Calculations on Rh2Cu4Al9 in P-3m1, No. 164 with PBEsol yield a D(E) averaged from about 0.4 eV below to about 0.4 eV above EF of 0.212 states/eV per atom. With r2SCAN, we obtain for Ba2CdB6O12 in R-3 an average phonon frequency of the Ba atoms of 97 cm⁻¹, an average phonon frequency of the Cd atoms of 127 cm⁻¹, an average phonon frequency of the B atoms of 907 cm⁻¹ and an average phonon frequency of the O atoms of 515 cm⁻¹. Calculations on BaMg5Si3 in Cmcm, No. 63 (temperature: 600 K) with r2SCAN yield a lattice thermal conductivity κL of an individual 100 nm crystallite along the a axis of 1.2 W/m-K, a κL along b in a single 100 nm grain of 0.89 W/m-K and a lattice thermal conductivity κL of an individual 100 nm crystallite along the c axis of 0.90 W/m-K. With r2SCAN, we obtain for NiIr2 in I4/mmm a net spin moment of 0.00 Bohr magnetons per atom. Calculations on Y2Cu4Ga3Sn in P-4m2, No. 115 with r2SCAN yield a DOS at the Fermi level of 0.41 per eV per atom. With r2SCAN+U, we obtain for Na9U3Si4O20F2 in P2/m, No. 10 a total spin moment (SOC included) of 0.93 μB per formula unit. Calculations on NaTi8O13 in P1, No. 1 with r2SCAN+U shifted to the HSE06 gap yield a computed absorption edge offset above Eg of 0.01 eV, a photon energy at which the direct absorption coefficient reaches 10 μm⁻¹ of 2.02 eV, an α_dir(589 nm) of 14 per μm and a maximum theoretical PV efficiency for a 0.5-micrometer-thick absorber (direct absorption only) of 28.5 %. With r2SCAN, we obtain for Fe3AsN in I4/mcm, No. 140 a number of 3d electrons per iron atom in filled states of 6.6, an EF-referenced center of mass of the occupied Fe 3d partial DOS of -3.13 eV, a number of 4s electrons per arsenic atom in filled states of 1.7, an EF-referenced center of mass of the occupied As 4s partial DOS of -12.20 eV, a number of 4p electrons per arsenic atom in filled states of 4.0 and an EF-referenced center of mass of the occupied As 4p partial DOS of -4.54 eV. Calculations on NbMnAs in Pnma with r2SCAN yield a shear modulus of 81.9 GPa, a Young's modulus of elasticity of 209 GPa, a Poisson's ratio ν of 0.28, a ρ_calc of 8.20 g/cm3, a bulk modulus of 155 GPa and an elastic anisotropy index Aᵁ of 0.50. With r2SCAN, we obtain for KLiTmF5 in P21/c, No. 14 a ⟨q_Bader⟩(K) of 0.89 e, a ⟨q_Bader⟩(Li) of 0.91 e, a ⟨q_Bader⟩(Tm) of 2.37 e and a ⟨q_Bader⟩(F) of -0.84 e. With r2SCAN, we obtain for Cu3Ta7O19 in P63/m, No. 176 a r2SCAN electronic dielectric constant of 6.06. Calculations on the Pmc21 InGaN2(010) [wurtzite (10-10)]/Cmc21 Ag2GeS3(010) interface with r2SCAN+rVV10 yield a W_sep of 1.24 J/m2, a closest atomic contact across the interface of 1.85 angstrom and an interface dipole of -0.35 eV. With HSE06, we obtain for Ba2O(SO4) in C2/m, No. 12 a computed Eg (direct) of 4.98 eV. With r2SCAN, we obtain for the BaAl2Si2(101) surface in I4/mmm, No. 139 (Si termination above Al) a workfunction of 4.28 eV. With r2SCAN, we obtain for Zn2Ti3O8 in P4332, No. 212 an electric field gradient (EFG) Vzz at zinc nuclei of 0.35 ×10²¹ V/m², a quadrupole asymmetry parameter for zinc of 0.00, a modulus of the zinc nuclear quadrupole coupling e²Qq/h of 1.02 MHz, a highest-frequency Zn NQR line of 0.307 MHz, an electric field gradient (EFG) Vzz at titanium nuclei of -4.16 ×10²¹ V/m² and a quadrupole asymmetry parameter for titanium of 0.14. Calculations on ScInB in P-3m1, No. 164 with r2SCAN yield a computed E_gap of 0.00 eV.